Computed values

r2SCAN meta-GGA gives a self-trapped electron in AgCd2AlS4 in I-42m (remark: no self-trapped carrier was found) a self-trapping energy EST of 0.00 eV.
r2SCAN meta-GGA predicts that Au4AlSn in C2/m, #12 has a Fermi-level density of states of 0.27 per eV per atom.
r2SCAN meta-GGA predicts that CaB2C2 in I4/mcm, #140 (at a temperature of 300 K) has a lattice thermal conductivity (κl) along [100] of 45 W m⁻¹ K⁻¹, a lattice contribution to the b-axis thermal conductivity of 45 W m⁻¹ K⁻¹ and a lattice thermal conductivity κl in the c direction of 14 W m⁻¹ K⁻¹.
r2SCAN meta-GGA gives Fe74.8Co5Nb2Ag0.2B18 glass (at.%) (remark: a learned potential made the glass) a harmonic phonon specific heat at 500 K of 0.488 kJ/(kg K) and a harmonic phonon specific heat at 600 K of 0.496 kJ/(kg K).